Simulation summary

At the DFT-r2SCAN level, AlMgSr2 in Fm-3m shows a ħω_p of 4.12 eV, a root-mean-square Fermi velocity of 5.57 ×10⁵ m/s and a ρ_0 × λ of 17.0 ×10⁻¹⁶ Ω m².